| Formula | Symmetry | Theory | Remark | Result |
|---|---|---|---|---|
| orthorhombic CsNb2Se4 | No. 25 | r²SCAN | - | total spin moment per formula unit 0.00 μB |
| hexagonal ScGa2 | No. 191 | r2SCAN+rVV10 | - | net magnetic moment 0.00 μB/formula unit |
| hexagonal URuSb | No. 189 | r²SCAN | the magnetic order is undecided | magnetic moment per formula unit 2.2 μB |
| trigonal Zn4Ta2O9 | No. 165 | r²SCAN | - | total magnetic moment per formula unit 0.00 μB |
| rhombohedral CuGaCr2Se6 | No. 146 | GGA-PBE | another spin order may be lower | net moment 4.38 μB/formula unit |
| chalcopyrite MgSiP2 | No. 122 | r2SCANh | - | total magnetic moment 0.00 μB per formula unit |
| trigonal TaV13S26 | No. 147 | r²SCAN | the magnetic order is undecided | net moment 17.13 μB/formula unit |
| tetragonal La5Re3N11 | No. 123 | r²SCAN | - | total spin moment per formula unit 0.00 μB |
| anti-Th3P4-type Gd4Sb3 | - | r²SCAN | - | net magnetic moment 31.00 μB/formula unit |
| hexagonal ScNiAs | No. 186 | r2SCAN+rVV10 | - | total spin moment per formula unit 0.00 μB |
| Co5O8H2 | P2/m | r2SCAN+U | - | net magnetic moment 0.00 μB per formula unit |
| orthorhombic ScNiH4 | No. 36 | r²SCAN | - | net magnetic moment 0.00 μB/formula unit |
| monoclinic K2Np2HfSe6 | No. 12 | r2SCAN+rVV10 | - | magnetic moment per formula unit 8.00 μB |
| orthorhombic HgSnF8 | No. 65 | optB86b-vdW | - | total magnetization per formula unit 0.00 μB |
| trigonal Bi2Pd3S6 | No. 164 | rev-vdW-DF2 | - | magnetic moment 0.00 μB per formula unit |
| Ba3MgPa2O9 | Cm | r²SCAN | - | net magnetic moment 0.00 μB per formula unit |
| VRhAuZn | I-4m2 | LDA | another spin order may be lower | total spin moment per formula unit 1.15 μB |
| InMnVH6 | P312 | r²SCAN | doubtful: the cell isn't fully relaxed; another spin order may be lower | magnetic moment per formula unit 1.00 μB |
| monoclinic Li2AgYBr6 | No. 5 | r2SCAN+rVV10 | - | magnetic moment 0.00 μB/formula unit |
| Rb2NpSi3O9 | P63/m | r²SCAN | - | total magnetic moment 3.0 μB per formula unit |
| rhombohedral AlH3 | No. 167 | r²SCAN | - | total spin moment 0.00 μB per formula unit |
| Li3B4N4 | Immm | r2SCAN+rVV10 | - | magnetic moment 0.00 μB/formula unit |
| monoclinic Nb2SiO7 | No. 15 | r2SCAN+rVV10 | - | total magnetic moment 0.00 μB per formula unit |
| Cs2Co(SO4)2·6H2O Tutton's salt | - | r2SCAN+U | - | net magnetic moment 3.00 μB/formula unit |
| tetragonal MgMnSi | No. 129 | r²SCAN | - | total magnetic moment 0.00 μB/formula unit |
| trigonal FePtNi | No. 156 | PW91 | another spin order may be lower | magnetic moment per formula unit 3.75 μB |
| tetragonal CuMoF4 | No. 109 | r2SCAN+U | - | total magnetization per formula unit 0.00 μB |
| rhombohedral K3P7 | No. 160 | HSEsol | - | total magnetic moment per formula unit 0.00 μB |
| monoclinic TiRuP4 | No. 10 | HSE06 | - | total spin moment 0.00 μB per formula unit |
| rhombohedral FrSeF6 | No. 166 | r²SCAN | - | net moment 0.00 μB/formula unit |
| hexagonal V2CAs | No. 194 | SCAN | - | total magnetic moment 0.00 μB per formula unit |
| triclinic LiLu5Se8 | No. 2 | r2SCAN+rVV10 | - | magnetic moment per formula unit 0.00 μB |